KTlBr4 [Pnna], (101) surface, ending in K over Br / r2SCAN+rVV10 / isotropic surface stress f (tensile positive): 0.1 N/m
OsSe2Br12 [C2/m] / r2SCAN+rVV10 / first-order pressure coefficient of the electronic gap: -28.0 meV/GPa / theoretical hydrostatic deformation potential of the gap (dE_g/dlnV): 0.34 eV / theoretical derivative of the smallest direct gap with respect to ln V: 0.44 eV / logarithmic volume derivative of the magnetic moment: 0.18 / modulus of hydrostatic compression: 12.3 GPa
chalcopyrite ZnSiAs2 [I-42d], As 3d core level, reference: arsenic, in space group 166 / r2SCAN meta-GGA / BE relative to the VBM: 40.60 eV / shift in binding energy: -1.10 eV / initial-state contribution to the core-level shift: -1.49 eV / screening contribution to ΔEB: 0.39 eV
ScTiPbN [P63mc] / MACE-MPA-0 (machine-learned potential) / energy measured from that of the P-3m1 ordering with an unlike-pair fraction of 0%: -22.33 meV per atom
Pb₂Tb₂O₇ [Fd-3m] / r2SCAN meta-GGA / E_form: -2.33 eV per atom
C5N4 [R3c], at 2 GPa / HSE06+BSE / lowest direct exciton binding energy: 2.188 eV / EX (lowest bright state): 5.850 eV / refractive index n at 589 nm with electron-hole interaction: 1.730
CaIrRuGe₂ [I-4m2] / PET-OMat-S (machine-learned potential) / E_form: -0.60 eV per atom
KNa₃InGa₃BiSb₁₅ [Pm] / HSE06 hybrid DFT / theoretical Eg (direct): 0.69 eV
Sr₂Rh₃IrSb₄ [P-4m2] / r2SCAN meta-GGA / shortest Rh–Sb bond length: 2.63 angstrom / shortest Ir–Sb bond length: 2.66 angstrom / shortest Sr–Sb bond length: 3.47 angstrom
V₅Ru₆Pt [Immm] / r2SCAN meta-GGA / V 3d partial density of states at the Fermi level per eV per V atom: 0.89 / Ru 4d partial density of states at the Fermi level per eV per Ru atom: 0.55 / Pt 5d partial density of states at the Fermi level per eV per Pt atom: 0.54
Ca₃Ga₄Ge₄ [Immm] / r2SCAN meta-GGA / spectral position of the reflectivity minimum: 470 nm / dip reflectance: 58 %
BaFe₂H₆, (10-11)-oriented film, roughly 9 angstroms thick, using the ordered phase's crystallographic axes, outermost hydrogen atoms replaced by fluorine / r2SCAN meta-GGA / magnetization M: 0.71 μB/atom
CaSc₂Pt₃ [P4/mmm] / r2SCAN meta-GGA / elastic stiffness constant C11: 151 GPa / elastic stiffness constant C12: 95.6 GPa / elastic stiffness constant C13: 85.4 GPa / elastic stiffness constant C33: 166 GPa / elastic stiffness constant C44: 43.8 GPa / elastic stiffness constant C66: 52.0 GPa
LaMgCrSnO₆ [Pc] / r2SCAN+U / elastic stiffness constant C11: 298 GPa / elastic stiffness constant C12: 137 GPa / elastic stiffness constant C13: 115 GPa / elastic stiffness constant C22: 316 GPa / elastic stiffness constant C23: 108 GPa / elastic stiffness constant C33: 286 GPa
SnO/HfNCl vdW heterojunction / r2SCAN+rVV10 with HSE06 band edges / CBO (SnO − HfNCl): 1.95 eV
orthorhombic GeS2 [Fdd2], As on Ge's site, site 8a at 0 0 0 / r2SCAN+rVV10 with HSE06 band edges / zero-phonon energy for electron capture at a centre of charge +1: 1.93 eV / lattice relaxation energy for electron capture by the +1 charge state: 0.93 eV / mean phonon energy ħω for electron capture at q = +1: 34 meV / lower bound on the HR factor for electron capture at charge +1: 27.1 / classical barrier for nonradiative electron capture in the +1 charge state: 0.27 eV / emission maximum assuming radiative electron capture by a center of charge +1: 1.01 eV
FePd4Au3 [P4/mmm] / r2SCAN meta-GGA / Fe 3d orbital occupancy per atom: 6.3 / DOS-weighted average of E − EF over occupied Fe 3d states: -3.98 eV / Pd 4d orbital occupancy per atom: 9.4 / DOS-weighted average of E − EF over occupied Pd 4d states: -2.44 eV / Au 5d orbital occupancy per atom: 9.7 / DOS-weighted average of E − EF over occupied Au 5d states: -4.17 eV
RbAuS₂O₈ [P-1] / HSE06 hybrid DFT / theoretical minimum direct band gap: 3.709 eV
Ca2PN3 [Cmce] / r2SCAN meta-GGA / wavenumber shift per unit pressure of the highest-lying mode: 7.3 cm-1/GPa / Grüneisen constant of the highest-frequency vibration: 0.86 / lowest mode gamma of vibrations at 50 cm-1 or higher: -0.5 / bulk modulus B: 129 GPa
Cu₁₁Ga [Cmmm] / r2SCAN meta-GGA / unscreened Drude plasma energy: 8.04 eV / minimum Drude plasma frequency over polarization directions: 7.84 eV / position of the lowest plasmon resonance: 10.80 eV / plasmonic FOM (−Re ε/Im ε) at 633 nm: 2.0 / total solar absorptance of an opaque surface: 18 % / light transmittance τv of a 10 nm layer: 42 %
N [R-3c] / r2SCAN+rVV10 / electron DOS mass mde: 11 m_0 / Nc at room temperature: 9.6e+20 cm^-3 / energy separation to the next conduction band: 0.08 eV / effective mass of holes: 8.0 m_0 / hole DOS effective mass: 7.2 m_0 / hole effective density of states (Nv) at room temperature: 4.9e+20 cm^-3
Ag₆SeSF₂ [P1] / r2SCAN meta-GGA / Froehlich coupling parameter of the electron polaron: 1.19 / conduction-band polaron binding energy: 22 meV / conduction-band polaron mass: 0.49 m_0 / average longitudinal optical (LO) phonon energy: 18 meV
Ba3Fe2RhO9 [P63mc] / r2SCAN with spin–orbit coupling / μ₀M_spin: 0.17 T
Rb₃MgH₅ [I4/mcm] / r2SCAN meta-GGA / vibrational Helmholtz energy A_vib at 50 K: 81 meV per atom / vibrational Helmholtz energy A_vib at 100 K: 77 meV per atom / vibrational Helmholtz energy A_vib at 200 K: 60 meV per atom / vibrational Helmholtz energy A_vib at 298 K: 36 meV per atom / vibrational Helmholtz energy A_vib at 600 K: -69 meV per atom / vibrational Helmholtz energy A_vib at 1000 K: -262 meV per atom
melt-quenched amorphous Ta₂₈.₅₇O₇₁.₄₃, Mo_Ta defect, site-averaged, EF at the VBM, referenced to bcc Mo and bcc Ta / r2SCAN meta-GGA (remark: the same calculation in HSE06 failed its lab check; a learned potential made the glass) / formation energy for q = +1: 1.51 eV / formation energy for q = 0: 3.81 eV / formation energy for q = -1: 6.73 eV / formation energy for q = -2: 10.25 eV
Ag₂Al₂S₃Te [C2] / HSE06 hybrid DFT / theoretical widest band gap in the vicinity of the Fermi level: 2.634 eV / theoretical ε(lowest unoccupied) − ε(highest occupied): 2.634 eV
LaSb0.756P0.244 [Fm-3m], random alloy / HSE06 hybrid DFT / theoretical band gap: 0.00 eV
Ga3BN4 [Cm] / r2SCAN meta-GGA / distance to the convex hull: 271 meV per atom / cohesive energy of the solid: 4.80 eV per atom / crystal density: 5.77 g/cm3
Tl2AcScTe4 [P2/m] / r2SCAN+rVV10 / average Bader volume per Tl atom: 32.8 Å3 / average Bader volume per Sc atom: 12.8 Å3 / average Bader volume per Ac atom: 26.9 Å3 / average Bader volume per Te atom: 44.7 Å3
MgMn2AuN [P4/mmm] / r2SCAN meta-GGA / color coordinate L*: 73 / a*: 0.00 / CIE b*: 3 / C* (CIELAB color): 3
C14H32Gd2O28 [P-1] / r2SCAN+rVV10 shifted to the HSE06 gap / refractive index n at 46° from [100] (λ = 589 nm): 1.59 / refractive index n at 45° from [100] (λ = 589 nm): 1.60 / n(589 nm) at 48° from c: 1.64
CaScIrPt [Amm2] / r2SCAN meta-GGA (remark: doubtful: it relaxed to a cell whose proportions differ from the given one's by over 8%) / E_form: -0.75 eV per atom